According to r2SCAN meta-GGA, tetragonal TiSc4Sb5 [I4/mmm] has a density of states at the Fermi level with spin-orbit coupling of 0.39 per eV per atom.

At the r2SCAN meta-GGA level, monoclinic ordered W1.5Mo0.5N3 [P2_1] shows a magnetization M of 0.00 μ_B/atom.

According to r2SCAN meta-GGA, cubic InAu2Mg [Fm-3m] has a Fermi-level DOS projected onto Au 5d orbitals (per eV per Au atom) of 0.058, a Fermi-level DOS projected onto In 5s orbitals (per eV per In atom) of 0.10 and a Fermi-level DOS projected onto In 5p orbitals (per eV per In atom) of 0.39.

At the r2SCAN + spin-orbit coupling level, electron carriers in rhombohedral SnPbTe2 [R3m] (remark: The undoped crystal's own electrons and holes change the coefficient by 10 μV/K or more up to 10¹⁹ per cm³ at 300 K, up to 10²⁰ at 600 K and up to 10²⁰ at 900 K, and the second set's often at heavier doping and lower temperature too. Those values hang on the gap, and on giving electrons and holes the same relaxation time. r2SCAN usually makes a gap too narrow. HSE06 gives these bands a gap of 0.16 eV) shows a highest power factor normalised by the relaxation time at 300 K of 14 ×10¹⁰ W/(m K² s), a highest power factor normalised by the relaxation time at 600 K of 38 ×10¹⁰ W/(m K² s) and a highest power factor normalised by the relaxation time at 900 K of 63 ×10¹⁰ W/(m K² s).

At the r2SCAN meta-GGA level, tetragonal Ru2LaBaGe2 [P4mm] shows a ρ × λ (worst axis) of 29.1 ×10⁻¹⁶ Ω m².

According to B3PW91, monoclinic Bi2NaS3F [P2_1/m] has a computed lowest direct bandgap of 2.926 eV and a median of the energy distribution of optical transitions of 5.138 eV.

At the r2SCAN meta-GGA level, trigonal Pt2Ca3 [P-3m1] shows a mean atoms-in-molecules (AIM) charge on Ca of 1.32 e and a mean atoms-in-molecules (AIM) charge on Pt of -1.98 e.

According to GW (G₀W₀@r2SCAN), orthorhombic HgCu2SiSe2S2 [Fmm2] has a quasiparticle renormalization factor Z at the VBM of 0.69 and a Z_CBM of 0.75.

According to r2SCAN meta-GGA, orthorhombic Ga2AuY [Cmcm] has a volume-normalized absorption cross section of a small nanosphere in water (400–700 nm) of 12 μm²/μm³ and a volume-normalized absorption cross section of a small nanosphere in water (700–1350 nm) of 4.0 μm²/μm³.

According to r2SCAN+rVV10, monoclinic AuPt5Ba12 [C2/m] has a density of states at the Fermi level of 0.54 per eV per atom.

At the r2SCAN+D3(BJ) level, Hg2Br3I [Cm] (at 2 GPa) shows a lowest optical phonon frequency at Γ (imaginary shown as negative) of 18.21 1/cm.

At the r2SCAN + spin-orbit coupling level, monoclinic ScCuTe2 [C2/m] (remark: The undoped crystal's own electrons and holes change the coefficient by 10 μV/K or more up to 10¹⁸ per cm³ at 300 K, up to 10¹⁹ at 600 K and up to 10²⁰ at 900 K, and the second set's often at heavier doping and lower temperature too. Those values hang on the gap, and on giving electrons and holes the same relaxation time. r2SCAN usually makes a gap too narrow. HSE06 gives these bands a gap of 0.48 eV) shows a σ/τ (undoped, 300 K) of 0.20 ×10¹⁸ per Ω m s, a σ/τ (undoped, 600 K) of 1.7 ×10¹⁸ per Ω m s and a σ/τ (undoped, 900 K) of 4.6 ×10¹⁸ per Ω m s.

According to DFT (PBEsol), Nb4W2Si3Ge [Amm2] has a longitudinal sound velocity vl (polycrystalline) of 6.315 km s⁻¹, a polycrystalline shear wave velocity of 3.577 km s⁻¹ and a ΘD (elastic) of 477.3 K.

At the r2SCAN meta-GGA level, Al migration by the interstitial mechanism in CdTe (zinc-blende, charge +1) (remark: this method missed its lab check) shows a barrier to long-range migration in 3D of 0.58 eV.

According to HSE06 hybrid DFT, the (101) surface of MgCdSi2P4 [I-4] (ending in half a plane of P over Mg, from the bulk band edges) has a surface IP of 5.38 eV.

At the r2SCAN+U level, BaAcFeO4 [I4mm] shows an average atomic basin volume of barium from Bader analysis of 22.0 Å3, an average atomic basin volume of iron from Bader analysis of 7.5 Å3, an average atomic basin volume of actinium from Bader analysis of 21.4 Å3 and an average atomic basin volume of oxygen from Bader analysis of 13.5 Å3.

According to r2SCAN meta-GGA, the (100) surface of Ti2ON [P4/mmm] (ending in half a plane of TiO over TiN) has a Ti surface-atom displacement along the outward normal, referenced to the slab center of -0.28 angstrom and an O surface-atom displacement along the outward normal, referenced to the slab center of -0.13 angstrom.

According to r2SCAN+rVV10, Cs3PrTm2Se6 [C2/m] (remark: 4f levels left out) has a ΔE_hull of 8 meV/atom and a crystallographic density Dx of 5.81 g/cm3.

According to DFT-LDA, tetragonal ordered Hf0.5Ti1.5Mn [P4/mmm] has a computed E_gap of 0.00 eV.

According to r2SCAN meta-GGA, Pt2CuAl [I4/mmm] has an elastic stiffness constant C11 of 305 GPa, an elastic stiffness constant C12 of 169 GPa, an elastic stiffness constant C13 of 187 GPa, an elastic stiffness constant C33 of 261 GPa, an elastic stiffness constant C44 of 102 GPa and an elastic stiffness constant C66 of 118 GPa.

According to r2SCAN+U shifted to the HSE06 gap, triclinic Fe2Ti3WP6O24 [P1] has a static index of refraction (electronic only) of 1.95, a high-frequency dielectric constant of 3.79, a refractive index at 589 nm of 1.84, a Δn(λ → ∞) of 0.232, a birefringence at 589 nm of 0.136 and an absorption threshold for vertical transitions at α = 1 μm⁻¹ of 1.07 eV.

At the r2SCAN+rVV10 level, Re(0001) on Ta2O5(110) (B-type pentoxide structure) (remark: this method failed a lab check: a work of adhesion's change between two substrates) shows a work of separation of 1.50 J/m², an effective work of adhesion min(W_sep, 2γ_metal) of 1.50 J/m² and a Young's contact angle of 122 degrees.

At the r2SCAN meta-GGA level, triclinic ordered Ga0.6Al0.4 [P-1] shows an interband imaginary permittivity ε″ at 0.5 eV of 282, an interband imaginary permittivity ε″ at 0.75 eV of 138, an interband imaginary permittivity ε″ at 1 eV of 99, an interband imaginary permittivity ε″ at 1.25 eV of 63, an interband imaginary permittivity ε″ at 1.5 eV of 39 and an interband imaginary permittivity ε″ at 2 eV of 18.

At the r2SCAN meta-GGA level, orthorhombic CoGe2 [Pnnm] shows a B0 of 110 GPa.

According to r2SCAN meta-GGA, tetragonal ScYOSe2 [P4/nmm] (T/K = 300) has a 50% thermal conductivity accumulation frequency at 100 nm grain size of 98 1/cm and a 90% thermal conductivity accumulation frequency at 100 nm grain size of 411 1/cm.

At the r2SCAN+rVV10 level, tetragonal C4H16Cl2N8NiS4 [I4] shows a me* in the ab plane of 39 m0.

At the r2SCAN meta-GGA level, monoclinic BiMn2Na3O6 [C2] (remark: doubtful) shows a reciprocal of the direction-averaged inverse hole effective mass of 1.926 m0.

At the DFT-LDA level, Sn substituting for Mg in MgSc3Au2 [Pmc21] (1 in 4) (remark: doubtful: it includes the strain energy of another functional's geometry) shows a substitution energy of -0.42 eV.

According to r2SCAN meta-GGA, rhombohedral RhScCa3O6 [R-3c] has a hole effective mass mh* in the (001) plane of 3.4 m0 and a c-axis hole effective mass of 1.3 m0.

According to r2SCAN meta-GGA, the (100) spurrite Ca5Si2O11C surface (terminated by a half layer of Ca over O, O, C, 2 O, O, Ca, Si, Ca, 2 O, 2 O, Ca, Si, Ca, O, 2 O, C, O, O, 2 Ca and O, from the bulk band edges) has a surface EA of -1.09 eV.

At the r2SCAN+rVV10 level, tetragonal SnIn2ZnP4 [I-42m] shows a mean atomic volume of 23.9 Å3/atom.

At the PET-MAD-S 1.6+D3(BJ) (machine-learned potential) level, CdHgSeTe [I212121] shows an E_f of -0.42 eV/atom.